{"compound": "Pm-3m RuAl(111) on P63/mmc Na3As(0001)", "method": "r²SCAN+rVV10", "shortest film–substrate distance [angstrom]": 2.37, "interfacial dipole energy [eV]": 3.00}
{"compound": "Pm-3m HoMg(110) on Cmmm Ta5B6(010)", "method": "r²SCAN+rVV10", "shortest film–substrate distance [angstrom]": 2.43}
{"compound": "Pm-3m ZrRu(110) on I4/mmm K2HgO2(001)", "method": "r²SCAN+rVV10", "shortest film–substrate distance [angstrom]": 2.06, "interfacial dipole energy [eV]": 2.47}
{"compound": "P-6m2 MoP(10-10) on P-6m2 WC(10-10)", "method": "r²SCAN+rVV10", "shortest film–substrate distance [angstrom]": 1.83}
{"compound": "SiO2(01-11) (P3_221) on C(111) (Fd-3m), coincidence cell 3", "method": "r²SCAN+rVV10", "shortest film–substrate distance [angstrom]": 1.39}
{"compound": "W(100) (Pm-3n) on B(01-12) (R-3m)", "method": "r²SCAN+rVV10", "shortest film–substrate distance [angstrom]": 2.29, "interfacial dipole energy [eV]": 0.807}
{"compound": "TbMg(110) (Pm-3m) on YF3(010) (Pnma)", "method": "r²SCAN+rVV10", "shortest film–substrate distance [angstrom]": 2.04, "interfacial dipole energy [eV]": 0.71}
{"compound": "I4/m Hf5Te4(110) on I41md NbP(001)", "method": "r²SCAN+rVV10", "shortest film–substrate distance [angstrom]": 2.67}
{"compound": "LaNi2(110) (Fd-3m) on AlAs(110) (F-43m)", "method": "r²SCAN+rVV10", "shortest film–substrate distance [angstrom]": 2.30, "interfacial dipole energy [eV]": -1.99}
{"compound": "I4/m Zr5Te4(110) on R3m InGaZnO4(11-20)", "method": "r²SCAN+rVV10", "shortest film–substrate distance [angstrom]": 1.94, "interfacial dipole energy [eV]": -0.39}
{"compound": "P-3m1 Ag2F(10-10) on Fd-3m ZnGa2O4(100)", "method": "r²SCAN+rVV10", "shortest film–substrate distance [angstrom]": 1.95, "interfacial dipole energy [eV]": -1.68}
{"compound": "InGaAs2(001) (P-4m2) [zincblende (100)] on CdGeAs2(100) (I-42d), coincidence cell 4", "method": "r²SCAN+rVV10", "shortest cross-interface distance d_min [angstrom]": 2.40}